Computed values

Task: estimate the r2SCAN meta-GGA result for Y3Ni2Ge3 (space group Cmcm).
Answer: single-crystal elastic constant C11 209 GPa, single-crystal elastic constant C12 63.4 GPa, single-crystal elastic constant C13 63.5 GPa, single-crystal elastic constant C22 170 GPa, single-crystal elastic constant C23 49.9 GPa and single-crystal elastic constant C33 191 GPa

Task: estimate the r2SCAN meta-GGA result for CuTi2O5 (space group C2/c).
Answer: single-crystal elastic constant C44 74.4 GPa, single-crystal elastic constant C55 74.3 GPa, single-crystal elastic constant C66 55.7 GPa, single-crystal elastic constant C15 -17.6 GPa, single-crystal elastic constant C25 9.1 GPa and single-crystal elastic constant C35 -37.1 GPa

Task: estimate the r²SCAN+rVV10 result for Ba3BiAs (space group P2_1/c).
Answer: single-crystal elastic constant C44 19.0 GPa, single-crystal elastic constant C55 8.8 GPa, single-crystal elastic constant C66 15.2 GPa, single-crystal elastic constant C15 -2.6 GPa, single-crystal elastic constant C25 -0.1 GPa and single-crystal elastic constant C35 -8.1 GPa

Q: What does r2SCAN meta-GGA give for TaNi2B2 (space group I4/mmm)?
A: The single-crystal elastic constant C11 is 487 GPa, the single-crystal elastic constant C12 is 221 GPa, the single-crystal elastic constant C13 is 180 GPa, the single-crystal elastic constant C33 is 548 GPa, the single-crystal elastic constant C44 is 195 GPa and the single-crystal elastic constant C66 is 234 GPa.

Task: estimate the r2SCAN meta-GGA result for Mg3Ni2Si (space group Fd-3m).
Answer: single-crystal elastic constant C11 198 GPa, single-crystal elastic constant C12 47.9 GPa and single-crystal elastic constant C44 66.2 GPa

Task: estimate the r2SCAN meta-GGA result for YAg2SnS4 (space group P2/m).
Answer: single-crystal elastic constant C11 83.9 GPa, single-crystal elastic constant C12 51.5 GPa, single-crystal elastic constant C13 56.7 GPa, single-crystal elastic constant C22 127 GPa, single-crystal elastic constant C23 57.1 GPa and single-crystal elastic constant C33 119 GPa

Q: What does r2SCAN meta-GGA give for wurtzite-stannite Li2CdGeS4?
A: The single-crystal elastic constant C44 is 15.3 GPa, the single-crystal elastic constant C55 is 16.4 GPa and the single-crystal elastic constant C66 is 15.4 GPa.

Q: What does r2SCAN meta-GGA give for Ta4AlC2 (space group Cmcm)?
A: The single-crystal elastic constant C11 is 379 GPa, the single-crystal elastic constant C12 is 196 GPa, the single-crystal elastic constant C13 is 163 GPa, the single-crystal elastic constant C22 is 324 GPa, the single-crystal elastic constant C23 is 180 GPa and the single-crystal elastic constant C33 is 376 GPa.

Task: estimate the r2SCAN meta-GGA result for DyCoC2 (space group Amm2).
Answer: single-crystal elastic constant C44 150 GPa, single-crystal elastic constant C55 89.4 GPa and single-crystal elastic constant C66 89.5 GPa

Task: estimate the r²SCAN+rVV10 result for Hg3Se2Br2 (space group C2/m).
Answer: single-crystal elastic constant C46 0.6 GPa

Q: What does r2SCAN meta-GGA give for cobalt diselenide (CoSe2) (space group C2/m)?
A: The single-crystal elastic constant C44 is 54.7 GPa, the single-crystal elastic constant C55 is 70.5 GPa, the single-crystal elastic constant C66 is 60.2 GPa, the single-crystal elastic constant C15 is 12.6 GPa, the single-crystal elastic constant C25 is -4.6 GPa and the single-crystal elastic constant C35 is 16.0 GPa.

Q: What does r²SCAN+rVV10 give for MoO(P2O7) (space group C2/m)?
A: The single-crystal elastic constant C11 is 36.8 GPa, the single-crystal elastic constant C12 is 25.5 GPa, the single-crystal elastic constant C13 is 31.6 GPa, the single-crystal elastic constant C22 is 257 GPa, the single-crystal elastic constant C23 is 106 GPa and the single-crystal elastic constant C33 is 265 GPa.

Task: estimate the r²SCAN+rVV10 result for RbBiGeS4 (space group P2_1/c).
Answer: single-crystal elastic constant C46 -0.1 GPa

Q: What does r2SCAN meta-GGA give for Pd8Pt2Ga (space group C2/m)?
A: The single-crystal elastic constant C11 is 284 GPa, the single-crystal elastic constant C12 is 177 GPa, the single-crystal elastic constant C13 is 132 GPa, the single-crystal elastic constant C22 is 238 GPa, the single-crystal elastic constant C23 is 183 GPa and the single-crystal elastic constant C33 is 285 GPa.

Task: estimate the r²SCAN+U+rVV10 result for MoN2F4 (space group P-1).
Answer: single-crystal elastic constant C45 -0.8 GPa, single-crystal elastic constant C46 0.0 GPa and single-crystal elastic constant C56 -1.5 GPa

Task: estimate the r²SCAN+rVV10 result for C12H18NiO4 (space group P-1).
Answer: single-crystal elastic constant C24 -1.7 GPa, single-crystal elastic constant C25 2.9 GPa, single-crystal elastic constant C26 -6.2 GPa, single-crystal elastic constant C34 1.5 GPa, single-crystal elastic constant C35 7.9 GPa and single-crystal elastic constant C36 3.3 GPa

Task: estimate the r2SCAN meta-GGA result for MnTi5Se10 (space group P-1).
Answer: single-crystal elastic constant C45 -0.8 GPa, single-crystal elastic constant C46 -1.8 GPa and single-crystal elastic constant C56 11.0 GPa

Q: What does r2SCAN meta-GGA give for Lu2GeO5 (space group C2/c)?
A: The single-crystal elastic constant C11 is 228 GPa, the single-crystal elastic constant C12 is 77.1 GPa, the single-crystal elastic constant C13 is 81.3 GPa, the single-crystal elastic constant C22 is 189 GPa, the single-crystal elastic constant C23 is 17.3 GPa and the single-crystal elastic constant C33 is 117 GPa.

Q: What does r2SCAN meta-GGA give for Si64F (space group P-43m)?
A: The single-crystal elastic constant C11 is 160 GPa, the single-crystal elastic constant C12 is 65.5 GPa and the single-crystal elastic constant C44 is 69.4 GPa.

Task: estimate the r2SCAN meta-GGA result for Ta2Nb4W (space group P-1).
Answer: single-crystal elastic constant C24 -0.1 GPa, single-crystal elastic constant C25 -12.6 GPa, single-crystal elastic constant C26 5.0 GPa, single-crystal elastic constant C34 2.0 GPa, single-crystal elastic constant C35 13.3 GPa and single-crystal elastic constant C36 -8.4 GPa

Q: What does r2SCAN meta-GGA give for CeZnSn (space group P63/mmc)?
A: The single-crystal elastic constant C11 is 135 GPa, the single-crystal elastic constant C12 is 35.5 GPa, the single-crystal elastic constant C13 is 38.8 GPa, the single-crystal elastic constant C33 is 78.8 GPa and the single-crystal elastic constant C44 is 54.2 GPa.

Task: estimate the r2SCAN meta-GGA result for potassium hexafluorobismuthate(V) (KBiF6) (space group Ia-3).
Answer: single-crystal elastic constant C11 23.6 GPa, single-crystal elastic constant C12 14.9 GPa and single-crystal elastic constant C44 11.5 GPa

Q: What does r2SCAN meta-GGA give for Sr7CaPd2O12 (space group R32)?
A: The single-crystal elastic constant C11 is 174 GPa, the single-crystal elastic constant C12 is 70.4 GPa, the single-crystal elastic constant C13 is 64.1 GPa, the single-crystal elastic constant C33 is 227 GPa, the single-crystal elastic constant C44 is 63.9 GPa and the single-crystal elastic constant C14 is 5.8 GPa.

Task: estimate the r2SCAN meta-GGA result for CaCrGe3 (space group P6_3/mmc).
Answer: single-crystal elastic constant C11 151 GPa, single-crystal elastic constant C12 62.4 GPa, single-crystal elastic constant C13 32.0 GPa, single-crystal elastic constant C33 105 GPa and single-crystal elastic constant C44 55.1 GPa

Task: estimate the r²SCAN+rVV10 result for GaIrS3 (space group P2_1/m).
Answer: single-crystal elastic constant C46 4.0 GPa

Q: What does r2SCAN meta-GGA give for V6MoFe5 (space group Immm)?
A: The single-crystal elastic constant C11 is 242 GPa, the single-crystal elastic constant C12 is 53.3 GPa, the single-crystal elastic constant C13 is 59.5 GPa, the single-crystal elastic constant C22 is 253 GPa, the single-crystal elastic constant C23 is 58.6 GPa and the single-crystal elastic constant C33 is 240 GPa.

Q: What does r2SCAN meta-GGA give for Cu2Zn7 (space group P-31m)?
A: The single-crystal elastic constant C11 is 149 GPa, the single-crystal elastic constant C12 is 97.0 GPa, the single-crystal elastic constant C13 is 71.0 GPa, the single-crystal elastic constant C33 is 198 GPa, the single-crystal elastic constant C44 is 25.7 GPa and the single-crystal elastic constant C15 is 5.0 GPa.

Task: estimate the r2SCAN meta-GGA result for Sc3Hf4N8 (space group C2/m).
Answer: single-crystal elastic constant C46 -1.4 GPa

Q: What does r2SCAN meta-GGA give for Ca2IrSi2 (space group C2/m)?
A: The single-crystal elastic constant C44 is 62.7 GPa, the single-crystal elastic constant C55 is 49.6 GPa, the single-crystal elastic constant C66 is 57.6 GPa, the single-crystal elastic constant C15 is -17.1 GPa, the single-crystal elastic constant C25 is 4.9 GPa and the single-crystal elastic constant C35 is -1.1 GPa.

Task: estimate the r2SCAN meta-GGA result for calcium aluminum silicon nitride (CaAlSiN3) (space group P2_1).
Answer: single-crystal elastic constant C46 -8.7 GPa

Task: estimate the r2SCAN meta-GGA result for Pd3Bi2Sb (space group Cmcm).
Answer: single-crystal elastic constant C44 40.8 GPa, single-crystal elastic constant C55 39.8 GPa and single-crystal elastic constant C66 17.7 GPa

Task: estimate the r2SCAN meta-GGA result for Y3NiGe3 (space group C2/m).
Answer: single-crystal elastic constant C44 71.4 GPa, single-crystal elastic constant C55 49.0 GPa, single-crystal elastic constant C66 63.7 GPa, single-crystal elastic constant C15 -5.7 GPa, single-crystal elastic constant C25 4.7 GPa and single-crystal elastic constant C35 0.1 GPa